Simulation summary

crystal	symmetry	theory	result
HfSi5N8	I-4	PET-OMat-S+D3(BJ) (machine-learned potential)	cell volume V 293.5 Å³; number of formula units Z 2; volume per atom 10.48 Å³
Li$_{2}$ZnBrCl$_{3}$	Cm, #8	r2SCAN	unit cell volume 334.5 Å³; number of atoms in the cell 14; volume per atom 23.89 Å³
Ta$_{6}$Au$_{7}$C$_{4}$	R-3m, #166	r2SCAN	volume of the unit cell (hexagonal axes) 754.8 Å³; number of atoms in the cell 51
Li$_{2}$YSiN$_{3}$	C2/m, #12	r2SCAN	volume of the unit cell 326.2 Å³; number of formula units Z 4
Sc$_{2}$MnO$_{4}$	P4/ncc, #130	PBE+U	volume of the unit cell (28 atoms) 328.7 Å³
CdMgTe$_{2}$	P4/mmm, #123	PET-OMat-S (machine-learned potential)	unit cell volume 111.7 Å³; number of atoms in the cell 4; volume per atom 27.91 Å³
BiNbO$_{4}$	I4$_{1}$/a, #88	SevenNet-0 (machine-learned potential)	volume of the conventional unit cell (24 atoms) 332.2 Å³
SrZnO$_{2}$	P3$_{1}$21, #152	MACE-MPA-0 (machine-learned potential)	unit cell volume (12 atoms) 189.9 Å³; volume per atom 15.82 Å³
Ba$_{3}$B$_{2}$As$_{4}$	P2$_{1}$2$_{1}$2$_{1}$, #19	PET-OMat-S (machine-learned potential)	conventional cell volume (36 atoms) 1174 Å³
LiPd$_{2}$AgH$_{2}$	Cmmm, #65	r2SCAN	unit cell volume 132.0 Å³; number of atoms in the cell 12
Ge	Ia-3	PBEsol	cell volume V 335.7 Å³; number of atoms in the cell 16
Zr$_{2}$Pd$_{4}$ZnAl	P-3m1, #164	PET-OMat-S (machine-learned potential)	conventional cell volume (8 atoms) 138.8 Å³
VAl5	P6322	r2SCAN	cell volume 180.5 Å³; number of formula units Z 2; volume per atom 15.04 Å³
Al$_{5}$Ga$_{3}$PAs$_{7}$	Cm, #8	MACE-MPA-0 (machine-learned potential)	cell volume V 740.2 Å³; number of atoms in the cell 32
La2AlGaO6	R-3	PET-OMat-S (machine-learned potential)	cell volume V (hexagonal axes) 349.9 Å³; number of atoms in the cell 30
RhAs3	Im-3	revPBE	volume of the unit cell (32 atoms) 637.1 Å³; volume per atom 19.91 Å³